First-principles data

r²SCAN run on La2MgSnN [P4/mmm] finished: V_zz(La) = -22.7 ×10²¹ V/m², asymmetry parameter η of the La EFG tensor = 0.09, La quadrupolar coupling magnitude = 113 MHz, max. NQR freq. (La) = 24.3 MHz, V_zz(Mg) = -2.82 ×10²¹ V/m², asymmetry parameter η of the Mg EFG tensor = 0.00
r²SCAN run on SrCa2N2 [P-3m1] finished: formation energy = -0.8 eV per atom
HSE06 run on antiperovskite La3InO [Pm-3m] (remark: without LO-TO splitting) finished: highest Γ-point phonon frequency = 339 cm^-1
HSE06 run on LiScO2 [I41/amd], H interstitial (H_i) finished: E(−1/+1) - E_VBM = 4.42 eV, E_CBM - E(−1/+1) = 1.33 eV